PBEsol gives rhombohedral Cd2AlIn3S8 in R-3m a static dielectric constant of 13.1.